{"compound": "Gd3ScO6", "space_group": "R-3", "method": "r²SCAN", "energy of formation [eV/atom]": -3.76}
{"compound": "O4 Pt4 S3 Se1", "space_group": "P3m1, no. 156", "system": "sheet, thickness 1 layer", "method": "HSE06@PBE", "calculated smallest direct gap [eV]": 2.341}